Computed values

DFT (r2SCAN) predicts that Na₁₃Ca₂U₂P₃ (R-3m) has a unit cell volume (hexagonal axes) of 2127 Å³ and a number of atoms in the cell of 60. DFT (PBEsol) predicts that AuCuIn₄ (I422) has a unit cell volume (12 atoms) of 245.1 Å³. Stillinger-Weber (force field) predicts that CdZnSeTe (Pmm2) has a unit cell volume of 112.0 Å³ and a number of formula units Z of 1. hybrid DFT (HSE06) gives Cu₂CdSnSTe₃ (Cm) a unit cell volume (Z = 2) of 448.2 Å³. DFT (r2SCAN) predicts that CsOsO₄ (I4₁/a) has a unit cell volume of 518.2 Å³, a number of formula units Z of 4 and a volume per atom of 21.59 Å³. GAM gives In₃Al₂P₂Bi₃ (R3m) a unit cell volume (hexagonal axes) of 992.7 Å³ and a number of atoms in the cell of 30. DFT (r2SCAN) predicts that LaUO₄ (I4₁/amd) has a unit cell volume (24 atoms) of 331.7 Å³. hybrid DFT (HSE06) predicts that NaF₃ (R-3m) has a unit cell volume (hexagonal axes, Z = 3) of 144.8 Å³. DFT (PBE) gives YLuF₆ (P2/m) a unit cell volume of 116.8 Å³, a number of formula units Z of 1 and a volume per atom of 14.60 Å³. DFT (PBEsol) predicts that Cs2SnCdBr3Cl3 (Pmmm) has a unit cell volume (10 atoms) of 333.1 Å³. PBE+U gives Cr₃CoO₆ (Pc) a unit cell volume of 197.4 Å³, a number of formula units Z of 2 and a volume per atom of 9.870 Å³. DFT (PBEsol) predicts that Ba5SrTe2Se4 (C2/m) has a unit cell volume (Z = 2) of 870.5 Å³.